DFT results

orthorhombic Al2CuSc (space group Cmcm) was studied in r2SCAN meta-GGA, where its Fermi-level density of states equals 0.44 per eV per atom.
Experimentally, In (I4/mmm) has a mean surface energy of 0.674 J/m² (high temperature, near melting point). The (110) face of body-centered tetragonal In (terminated by In over In) was studied in r2SCAN meta-GGA, where its surface energy per unit area equals 0.39 J m-2.
Within r²SCAN+rVV10 shifted to the HSE06 gap, monoclinic C6H21BN3P (space group Cc) is found to have a direct optical absorption onset E_onset at 1 μm⁻¹ of 6.50 eV, a calculated absorption onset relative to the band gap of 0.33 eV, a direct optical absorption onset E_onset at 10 μm⁻¹ of 7.01 eV, a linear absorption coefficient (direct transitions, 589 nm) of 0.00 per μm and a theoretical maximum power conversion efficiency of a 0.5 μm thick solar cell from direct absorption of 0.0 %.
Within r2SCAN meta-GGA, the (11-20) face of trigonal AlGa2Pd2 (space group P-3m1) is found to have an E_vac − EF of 4.73 eV.
Within MS2, beta-cristobalite O2Si (space group I-42d) (+3.6% shear, axes [110] and [001]) is found to have an energy relative to the unstrained structure of 1.501 meV atom⁻¹ and a shear stress of 0.863 GPa.
Within r²SCAN+U shifted to the HSE06 gap, orthorhombic CsO5PV (space group P2_12_12_1) is found to have a refractive index in the long-wavelength limit of 1.65, an electronic part of the relative permittivity (εel) of 2.72, a real refractive index (589 nm) of 1.67, a double refraction at long wavelengths of 0.061, a Δn(589 nm) of 0.065 and an Abbe number of 49.
Within PET-OMat-S (machine-learned potential), chalcopyrite CdGeAs2 (space group I-42d) is found to have an atomic volume of 26.4 A^3/atom.
Within r²SCAN+rVV10 shifted to the HSE06 gap, orthorhombic HgP2Sr2 (space group Cmc2_1) is found to have a refractive index in the long-wavelength limit of 3.08, an electronic part of the relative permittivity (εel) of 9.46, a real refractive index (589 nm) of 3.60, a double refraction at long wavelengths of 0.103, a Δn(589 nm) of 0.078 and a direct optical absorption onset E_onset at 1 μm⁻¹ of 1.33 eV.